Al1 P1 S3 Se1 (P1), at 600 K by r²SCAN -> phonon thermal conductivity in the a direction inside one 100 nm grain 2.0 W m-1 K-1, lattice contribution to the thermal conductivity along b within one grain of size 100 nm 1.9 W m-1 K-1, intragrain lattice thermal conductivity along c for a grain size of 100 nm 2.1 W m-1 K-1